Calculated properties

Compound & Space group & System & Theory & Result \\
\hline
Mg3Zn2Se5 & I-4m2 & +3% uniaxial strain along [110] & r²SCAN & lowest optical phonon at the zone centre (negative if imaginary) 50.71 cm⁻¹; mean electronic relative permittivity 5.010; long-wavelength refractive index (mean over directions) 2.238 \\
Ni15Al4Sb & P4/mmm & - & r²SCAN & magnetic moment 0.00 μB/atom \\
orthorhombic Ta$_{3}$N$_{5}$(001) with a monoclinic CuAl(10$\bar{1}$) overlayer & - & - & r2SCAN+rVV10 & shortest distance across 1.86 Å; interface dipole 1.07 eV \\
Ir2Ge3 & R-3c & (11-23) surface & r²SCAN & surface energy 1.18 J/m2 \\